DFT results

compound  space group  case  theory  remark  result
Cu3Ge(001)/In(001)  -  -  r2SCAN+rVV10  -  work of separation 1.57 J/m2; closest atomic contact across the interface 2.60 Å; work function of the film minus that of the substrate 0.53 eV
glassy GeAsTeSe (atomic ratio Ge:As:Te:Se = 17:13:27:43)  -  -  r2SCAN+rVV10  a learned potential made the glass  gravimetric density 4.694 g/cm3; modulus of elasticity 15.101 GPa; average coordination number 2.490; average distance between bonded atoms 2.491 Å; energy of formation ΔE_f -0.064 eV atom⁻¹
La2Ni4PdAs3  P-4m2  -  r²SCAN  -  optical reflectivity R at 450 nm 44 %; optical reflectivity R at 550 nm 46 %; optical reflectivity R at 633 nm 49 %; optical reflectivity R at 650 nm 50 %
InAgMgSe3  Cm  -  SCAN  doubtful: it includes the strain energy of another functional's geometry  E_f -0.78 eV atom⁻¹
C2H6Cl5SeTa  Cmc2_1  (001) plane strained biaxially by +2%, remaining dimensions unchanged  r2SCAN+D3(BJ)  -  calculated band gap E_g 2.56 eV
Pt3Ta  P2_1/m  -  HSE06, corrected for spin-orbit coupling  -  E_f -0.84 eV atom⁻¹
Ti2Ta3V3O16  P-1  -  r²SCAN  the magnetic order is undecided  maximum local magnetic moment 1.49 Bohr magnetons; saturation magnetization 0.00 T; min(E_non-FM) − E_FM -5 meV per magnetic atom
Ni13Gd4C4  Cmmm  -  r²SCAN  -  elastic modulus c44 55.0 GPa; elastic modulus c55 53.1 GPa; elastic modulus c66 77.2 GPa